## Sc4S4Br (I4/m), (001) surface
r2SCAN results
adsorption energy of intact H2 (r²SCAN): -0.16 eV

## ordered Cd0.25Hg0.75Te (I-42m), external pressure of 3 GPa
PBEsol results
average volume per atom: 32.4 Å³/atom

## a-Ta–Hf–O (19 at.% Ta, 11.2 at.% Hf and 69.8 at.% O)
r2SCAN+rVV10 results
remark: a learned potential made the glass
density ρ: 8.13 g/cc

## CaAg2CuF6 (P21/c)
r2SCAN+U results
width of the fully spin-polarized energy window below the VBM: 0.01 eV
opposite-spin conduction band edge above the CBM: 0.24 eV

## dicalcium stannide (100) [Pnma] with a trinickel silicide (100) [Pm-3m] overlayer
r2SCAN+rVV10 results
remark: this method failed a lab check: work of separation
ideal work of separation: 2.27 J m-2

## Ca3Sc2O6 (I4/mmm), at 6 GPa
HSE06 results
calculated bandgap: 4.54 eV

## MoV2 (Fd-3m)
PET-OMAD-S (machine-learned potential) results
formation energy per atom: 0.00 eV per atom

## YZnAsO (P4/nmm), 600 K
r2SCAN results
third- to second-order force ratio F3/F2 in percent at classical thermal displacements: 25
percentage contribution of four-phonon processes to the scattering of heat-carrying phonons: 14
off-diagonal contribution to lattice thermal conductivity in percent: 8

## Co3Ir2Si5 (C2/m), -0.8% axial strain in the [100] direction
PBEsol+DMFT results
highest long-lived on-site d-electron moment in the paramagnetic (PM) phase: 0.218 Bohr magnetons
max. instantaneous d moment: 1.361 Bohr magnetons
quasiparticle mass renormalization: 1.225

## Ti2NbRh5 (Pbam)
r2SCAN results
ρλ along the worst axis: 28.1 ×10⁻¹⁶ Ω m²

## NiRu2Ga3 (Cmmm)
r2SCAN results
Ru quadrupolar coupling magnitude: 1.64 MHz
highest ν_NQR(Ru): 0.439 MHz

## LaNiPdGa (R3m)
r2SCAN results
elastic modulus c11: 151 GPa
elastic modulus c12: 70.4 GPa
elastic modulus c13: 66.5 GPa
elastic modulus c33: 115 GPa
elastic modulus c44: 20.2 GPa
elastic modulus c14: -3.9 GPa

## SrAl4O7 (C2/c), vacant Al site, at (0.12, 0.44, 0.77), Wyckoff 8f
r2SCAN with HSE06 band edges results
trap level Et − Ev (2+/1+): 0.26 eV
trap depth Ec − Et (2+/1+): 5.29 eV
trap level Et − Ev (1+/0): 0.68 eV
trap depth Ec − Et (1+/0): 4.87 eV
trap level Et − Ev (0/1-): 1.38 eV
trap depth Ec − Et (0/1-): 4.17 eV

## K2Mn(SO4)2·2H2O (P-1), (103) surface plane, top layer O4H, then OH, from the bulk band edges
r2SCAN+U results
surface ionization energy: 6.08 eV

## Cs3TlZn2Br8 (P-3m1)
r2SCAN+rVV10 results
calculated bandgap: 3.62 eV

## Mn6Ga2SnSi3 (Cmmm)
HSE06 results
remark: doubtful: it relaxed to a cell whose proportions differ from the given one's by over 8%
magnetic moment per atom: 2.03 μ_B/atom

## VNi8Si2 (Immm), double counting: fixed, bands: pbesol, kelvin: 600
PBEsol+DMFT at 600 K with a fixed double counting results
minimum of the magnetic-ion character at the VBM and at the CBM (DMFT, 0 if gapless or if the gap is set by a wide band): 0.00 %

## TaRh2Au (Pmmn)
r2SCAN results
density of states at the Fermi level: 0.54 per eV per atom

## Ca4SnGeP4 (Cm)
HSE06 results
remark: doubtful: it includes the strain energy of another functional's geometry
mixing energy relative to Ca2GeP2 and Ca2SnP2 in the Cmc21 structure: 5.377 meV atom⁻¹

## Y3C2Bi (P6_3/mmc)
r2SCAN results
imaginary dielectric function ε2 (interband only) at 3 eV: 9.3
imaginary dielectric function ε2 (interband only) at 5 eV: 5.4

## Ca3Y2NpN6 (C2/m)
r2SCAN results
nearest-neighbour bond length d(Np–N): 2.19 Å
nearest-neighbour bond length d(Y–N): 2.41 Å
nearest-neighbour bond length d(Ca–N): 2.49 Å

## Mg2SiSe4 (Pnma), Si interstitial
r2SCAN with HSE06 band edges results
remark: further charges may be stable
zero-phonon line (ZPL) for hole capture at q = +1: 1.54 eV
Franck–Condon shift for hole capture at charge +1: 1.24 eV
average vibrational quantum for hole capture by a center of charge +1: 15 meV
Huang–Rhys factor (lower bound) for hole capture in the +1 charge state: 82.2
classical energy barrier for hole capture by multiphonon emission at charge +1: 0.02 eV

## PbTi2O6 (C2/m), electron carriers
HSE06 with spin–orbit coupling results
S (300 K, doping 1e+18 cm⁻³): -454 μV/K
S (300 K, doping 1e+19 cm⁻³): -261 μV/K
S (300 K, doping 1e+20 cm⁻³): -102 μV/K
S (300 K, doping 1e+21 cm⁻³): -38 μV/K

## C14H18N2Ni2O14 (P-1)
HSE06 results
calculated smallest valence-to-conduction band separation at the same k-point: 4.04 eV